{"formula": "MgTe", "sg": "F-43m", "case": "-1.2% uniaxial strain along [110]", "xc": "PBEsol on HSE06 bands+SOC", "isotropic average of the electron mobility at T = 300 K [cm2/V·s]": 440.0, "μ_n (∥ stress, 300 K) [cm2/V·s]": 433.4, "mean electron mobility transverse to the applied stress at 300 K [cm2/V·s]": 443.2, "one-third of the trace of the hole mobility tensor at 300 K [cm2/V·s]": 38.90, "μ_h along the stress axis at 300 K [cm2/V·s]": 60.91, "mean transverse hole mobility μ_h (⊥ loading axis, T = 300 K) [cm2/V·s]": 27.90}
{"formula": "BeSiP2", "sg": "I-42d, #122", "xc": "PBEsol on HSE06 bands+SOC", "isotropic average of the electron mobility at T = 300 K [cm2/V·s]": 563.1, "300 K electron mobility parallel to the basal plane [cm2/V·s]": 570.7, "μ_e,∥c (300 K) [cm2/V·s]": 548.0, "one-third of the trace of the hole mobility tensor at 300 K [cm2/V·s]": 302.1, "mobility of holes parallel to the basal plane at T = 300 K [cm2/V·s]": 303.3, "mobility of holes in the c direction at 300 K [cm2/V·s]": 299.6}
{"formula": "ordered Sc0.5In0.25Al0.25N", "sg": "P2/m, #10", "case": "uniaxially strained by +2.4% along [100]", "xc": "PBEsol on HSE06 bands+SOC", "isotropic average of the electron mobility at T = 300 K [cm2/V·s]": 118.5, "μ_n (∥ stress, 300 K) [cm2/V·s]": 101.1, "mean electron mobility transverse to the applied stress at 300 K [cm2/V·s]": 127.3, "one-third of the trace of the hole mobility tensor at 300 K [cm2/V·s]": 74.65, "μ_h along the stress axis at 300 K [cm2/V·s]": 27.89, "mean transverse hole mobility μ_h (⊥ loading axis, T = 300 K) [cm2/V·s]": 98.02}
{"formula": "GaAl2P2As", "sg": "I-4m2, #119", "case": "+1.5% (001) biaxial strain", "xc": "PBEsol on HSE06 bands+SOC", "isotropic average of the electron mobility at T = 300 K [cm2/V·s]": 438.1, "electron mobility μ_n (avg. in strained plane, T = 300 K) [cm2/V·s]": 575.1, "out-of-plane electron mobility at 300 K under in-plane strain [cm2/V·s]": 164.1, "one-third of the trace of the hole mobility tensor at 300 K [cm2/V·s]": 260.6, "average hole mobility in the strained plane at 300 K [cm2/V·s]": 232.6, "300 K hole mobility in the direction normal to the strained plane [cm2/V·s]": 316.7}
{"formula": "ordered AlP0.5Sb0.5", "sg": "R3m, #160", "case": "+2.4% (0001) biaxial strain", "xc": "PBEsol on HSE06 bands+SOC", "isotropic average of the electron mobility at T = 300 K [cm2/V·s]": 1535, "electron mobility μ_n (avg. in strained plane, T = 300 K) [cm2/V·s]": 1679, "one-third of the trace of the hole mobility tensor at 300 K [cm2/V·s]": 555.6, "average hole mobility in the strained plane at 300 K [cm2/V·s]": 769.3}
{"formula": "In3GaN4", "sg": "I-42m", "case": "+1% biaxial strain in the (001) plane", "xc": "PBEsol on HSE06 bands+SOC", "isotropic average of the electron mobility at T = 300 K [cm2/V·s]": 3627, "electron mobility μ_n (avg. in strained plane, T = 300 K) [cm2/V·s]": 3663, "one-third of the trace of the hole mobility tensor at 300 K [cm2/V·s]": 57.10, "average hole mobility in the strained plane at 300 K [cm2/V·s]": 54.48}